r2SCAN run on hexagonal TaAs (tantalum arsenide) (P6₃mc, #186) finished: unit cell volume = 74.36 Å³, number of formula units Z = 2
SevenNet-l3i5 (machine-learned potential) run on Ca2IrPtSn4 (Amm2) finished: volume of the unit cell = 372.5 Å³, number of atoms in the cell = 16
rMS-RPBEl run on fcc zirconium finished: cell volume (4 atoms) = 92.95 Å³, volume per atom = 23.24 Å³
optB88-vdW run on monoclinic Pt₂SSe₃ (C2/m, #12) (remark: doubtful: it relaxed to a cell whose proportions differ from the given one's by over 8%) finished: cell volume V = 514.1 Å³, number of formula units Z = 4, volume per atom = 21.42 Å³
PET-OMat-S (machine-learned potential) run on CaMoO3 (Cmcm) (remark: doubtful: it relaxed to a cell whose proportions differ from the given one's by over 8%) finished: cell volume = 244.4 Å³, number of atoms in the cell = 20
HSE06 run on orthorhombic Sr₄AuIn₃ (Pmm2, #25) finished: cell volume = 277.4 Å³, number of formula units Z = 1
SG4 run on orthorhombic YBi₃O₄Se₂ (Amm2, #38) finished: unit cell volume (Z = 2) = 355.8 Å³, volume per atom = 17.79 Å³
r2SCAN run on cubic CuNi₂O₄ (Fd-3m, #227) finished: unit cell volume (56 atoms) = 533.7 Å³
PET-OMAD-S+D3(BJ) (machine-learned potential) run on orthorhombic BeCd₂Te₃ (Cmc2₁, #36) finished: volume of the unit cell (24 atoms) = 681.7 Å³
r2SCAN+U run on BaLaNiPaO6 (Pc) finished: volume of the unit cell (Z = 2) = 292.0 Å³
r2SCAN run on tetragonal Pt₇InSn₂Bi₂ (I4/mmm, #139) finished: unit cell volume = 509.5 Å³, number of formula units Z = 2
r2SCAN run on URuGa5 (P4/mmm) finished: cell volume V (7 atoms) = 126.5 Å³
r2SCAN run on cubic K₂BiRuO₆ (Fm-3m, #225) finished: cell volume (Z = 4) = 585.6 Å³
r2SCAN+rVV10 run on monoclinic Sr₂PbSnS₄ (P2/m, #10) finished: cell volume = 212.1 Å³, number of formula units Z = 1, volume per atom = 26.51 Å³
PBEsol run on rhombohedral InGa₄N₂As₃ (R3m, #160) finished: volume of the unit cell (hexagonal axes) = 563.0 Å³, number of formula units Z = 3, volume per atom = 18.77 Å³
r2SCAN run on tetragonal Ga₂TaNbO₈ (I-42d, #122) finished: unit cell volume = 582.0 Å³, number of formula units Z = 4
PBEsol run on orthorhombic Al₄PAs₃ (Pmm2, #25) finished: volume of the unit cell = 178.6 Å³, number of formula units Z = 1
PBEsol run on B20 CoSi (P213) finished: unit-cell volume = 84.32 Å³, number of atoms in the cell = 8, volume per atom = 10.54 Å³
r2SCAN run on monoclinic RbNaSO₄ (P2₁/m, #11) finished: unit cell volume = 209.4 Å³, number of atoms in the cell = 14, volume per atom = 14.96 Å³
PET-OMAD-S (machine-learned potential) run on rhombohedral Ba₂AuAs (R-3m, #166) finished: unit-cell volume (hexagonal axes, 12 atoms) = 431.7 Å³
AM05 run on Hf2TaWCr8 (P-4m2) finished: unit cell volume (Z = 1) = 162.3 Å³
PBEsol run on cubic SmTl₃ (Pm-3m, #221) finished: volume of the conventional unit cell = 107.4 Å³, number of atoms in the cell = 4, volume per atom = 26.84 Å³
r2SCAN run on tetragonal Cu₂FeCrS₄ (I-42m, #121) finished: volume of the conventional unit cell = 289.3 Å³, number of atoms in the cell = 16
MACE-MPA-0 (machine-learned potential) run on orthorhombic Ga₃P₂N (Cmc2₁, #36) finished: unit cell volume (Z = 4) = 415.5 Å³, volume per atom = 17.31 Å³